| compound | space group | case | method | remark | result | measured |
|---|---|---|---|---|---|---|
| columbite-type nickel(II) metavanadate | - | (010) surface | r2SCAN+U | - | surface ionization potential (IP) 8.04 eV | - |
| Sr<sub>2</sub>SnS<sub>4</sub> | Ama2 | (010) surface, terminated by a half-occupied layer of Sr over S, from the bulk band edges | r2SCAN+rVV10 | - | surface ionization potential (IP) 4.99 eV | - |
| Be<sub>2</sub>Si<sub>2</sub>As<sub>3</sub>P | C2 | (110) surface, terminated by a half-occupied layer of As over Be, from the bulk band edges | r²SCAN | - | surface ionization potential (IP) 5.00 eV | - |
| AgTeO2(NO3) | Pbcn | (120) surface, ending in half a plane of Ag2O4 over O, O, Te, O, N, N, O, Te, O, O, Ag2O4 and O, from the bulk band edges | r²SCAN | - | surface ionization potential (IP) 6.13 eV | - |
| RhAsS | Pca2<sub>1</sub> | (010) surface, terminated by S over Rh, from the bulk band edges | r²SCAN | - | surface ionization potential (IP) 5.86 eV | - |
| Pb4S2SeTe | R-3m | (10-10) surface, 5.0 Å film | SOGGA | - | surface ionization potential (IP) 4.78 eV | - |
| SrAl<sub>2</sub>O(BO<sub>3</sub>)<sub>2</sub> | R-3c | (01-18) surface, terminated by O over Al, from the bulk band edges | r²SCAN | - | surface ionization potential (IP) 7.47 eV | - |
| calcium selenate | I4<sub>1</sub>/a | (001) surface, terminated by 2 O over CaSe, from the bulk band edges | r²SCAN | - | surface ionization potential (IP) 8.11 eV | - |
| K<sub>2</sub>AgAuTe<sub>2</sub> | P-6m2 | (11-20) surface, film 4.7 angstroms in thickness | WC | - | surface ionization potential (IP) 3.77 eV | - |
| KCNSe | Pbcm | (010) surface, film 6.7 angstroms in thickness | GGA-PBEsol | - | surface ionization potential (IP) 5.73 eV | - |
| WMoTe<sub>4</sub> | Cmm2 | sheet, number of layers: 1 | MS1 | - | surface ionization potential (IP) 4.88 eV | - |
| Sc2Se2S | C2/m | (10-1) surface, ending in Sc2Se2S over Sc2Se2S, from the bulk band edges | r²SCAN | - | surface ionization potential (IP) 5.56 eV | - |
| half-Heusler ZrNiGe | F-43m | (110) surface, 8.2 Å film | r2SCAN+rVV10 | - | surface ionization potential (IP) 3.94 eV | - |
| Mg<sub>3</sub>H<sub>4</sub>O | Cmcm | (010) surface | r2SCAN+rVV10 | - | surface ionization potential (IP) 5.99 eV | - |
| yttrium trifluoride | P-3c1 | (10-11) surface, terminated by F over a half-occupied layer of F, a half-occupied layer of F and Y, from the bulk band edges | r²SCAN | - | surface ionization potential (IP) 9.51 eV | - |
| C<sub>3</sub>H<sub>12</sub>Li<sub>2</sub>N<sub>6</sub>O<sub>7</sub>S | C2/c | (001) surface, terminated by a half-occupied layer of H over a half-occupied layer of H, HON, H, N, Li, H<sub>2</sub>O, C<sub>3</sub>O<sub>3</sub>N<sub>2</sub>S, H<sub>2</sub>O, Li, N, H, HON and 2 H, from the bulk band edges | r2SCAN+rVV10 | - | surface ionization potential (IP) 6.34 eV | - |
| C18H30CdN4O6S2 | P-1 | (110) surface, ending in H (out of C3H) over H, H (out of CNH), C (out of CH), H, half a plane of H, H (out of CH), CN (out of CNH), CH, 2 H, OH3, 3 C (out of C3H) and C, from the bulk band edges | HSE | - | surface ionization potential (IP) 5.78 eV | - |
| cubic K<sub>2</sub>LiAlF<sub>6</sub> | - | (111) surface | r²SCAN | - | surface ionization potential (IP) 6.93 eV | - |
| MgGaF<sub>5</sub> | C222<sub>1</sub> | (001) surface, terminated by a half-occupied layer of F over F, from the bulk band edges | r²SCAN | - | surface ionization potential (IP) 10.82 eV | - |
| Sr<sub>2</sub>Bi<sub>2</sub>S<sub>5</sub> | Pnma | (100) surface | r2SCAN+rVV10 | - | surface ionization potential (IP) 5.66 eV | - |
| In<sub>3</sub>Ga<sub>3</sub>SSe<sub>5</sub> | Cm | sheet, 2L | mBEEF | doubtful | surface ionization potential (IP) 6.10 eV | - |
| In3AlN4 | Cm | (001) surface, ending in half a plane of In over N, from the bulk band edges | r²SCAN | - | surface ionization potential (IP) 4.55 eV | - |
| Sr<sub>2</sub>ZnO<sub>3</sub> | Pnma | (100) surface, terminated by Sr over O, from the bulk band edges | r²SCAN | - | surface ionization potential (IP) 4.21 eV | - |
| Te<sub>2</sub>Se | - | sheet, 180°-twisted bilayer, Te-on-Se stacking | HSE12s | doubtful | ionization potential (IP) 5.85 eV | - |
| CuAs<sub>2</sub> | P2<sub>1</sub>/c | (001) surface, terminated by CuAs over As, from the bulk band edges | r²SCAN | - | surface ionization potential (IP) 4.91 eV | - |
| Ca<sub>2</sub>ScTaN<sub>4</sub> | P2/m | (111) surface, terminated by 2 N over Ca<sub>2</sub>ScTa, from the bulk band edges | r²SCAN | - | surface ionization potential (IP) 3.27 eV | - |
| Zn<sub>2</sub>OSe | I-42d | (102) surface, terminated by Zn over Zn<sub>2</sub>O<sub>2</sub>Se<sub>2</sub>, from the bulk band edges | r²SCAN | - | surface ionization potential (IP) 5.92 eV | - |
| ordered ReS0.5Se0.5Te | P-1 | nanosheet, 1 layer | optB88-vdW | - | surface ionization potential (IP) 5.15 eV | - |
| AlGeTe | R-3m | (0001) surface | r2SCAN+rVV10 | - | surface ionization potential (IP) 5.02 eV | - |
| C<sub>2</sub>H<sub>5</sub>KN<sub>3</sub>O<sub>3</sub>PS<sub>2</sub> | P-1 | (010) surface, terminated by H over HO, from the bulk band edges | r2SCAN+rVV10 | - | surface ionization potential (IP) 5.74 eV | - |
| zinc blende cadmium(II) selenide | F-43m | (110) surface | r2SCAN+rVV10 | - | surface ionization potential (IP) 5.97 eV | CdSe (phase not stated): surface ionisation energy = 6.62 eV (single crystal, (110) face, 1x1 surface) |
| SrNi2V2O8 | I41cd | (110) surface, ending in half a plane of O over O (out of NiV2O4), NiV2O3 (out of NiV2O4), half a plane of O, O, Sr2Ni2O2, O and 2 O, from the bulk band edges | r2SCAN+U | - | surface ionization potential (IP) 8.54 eV | - |